Simulation summary

Calculations on CuGeBi (P3m1, No. 156) with DFT-r2SCAN yield a D(E) averaged from about 0.2 eV below to about 0.2 eV above EF of 0.315 states/eV per atom and an average band velocity magnitude at EF of 9.073 10⁵ m/s.

Calculations on NaAmW2O8 (I-4, No. 82) with DFT-r2SCAN yield an E_VBM − E_VBM(opposite spin) of 1.84 eV and a width of the fully spin-polarized energy window above the CBM of 1.89 eV.

Calculations on the R-3m GeSb2Te4 (0001)/Pnma YScO3 (110) interface with r2SCAN+rVV10 yield a W_sep of 0.351 J/m2, a shortest distance across the interface of 3.09 Å and an interface dipole barrier of 0.364 eV.

With DFT-r2SCAN, we obtain for Ba5Ga2As (I4/mcm, No. 140) an As-site Vzz of 3.96 ×10²¹ V/m², a quadrupole asymmetry parameter for arsenic of 0.00, an absolute value of eQV_zz/h at the arsenic nucleus of 29.8 MHz and a frequency of the uppermost As NQR line of 14.9 MHz.

Calculations on CmPt2 (Fd-3m, No. 227) (-0.5% uniaxial strain along [111]) with DFT-HSE06 yield a D(E) averaged from about 0.2 eV below to about 0.2 eV above EF of 0.310 states/eV per atom, a near-EF spin polarization of 27.80 % and a largest on-site spin moment of 6.927 Bohr magnetons.

Calculations on WFeB2 (Pnma, No. 62) with DFT-r2SCAN yield an average volume per atom of 9.2 Å³/atom.

Calculations on ZrCrB4 (Cmmm, No. 65) with DFT-r2SCAN yield a largest sphere-integrated spin magnetisation of 1.30 Bohr magnetons.

Calculations on BeGeAs2 (I-42d) with DFT-r2SCAN yield an incompressibility of 77 GPa.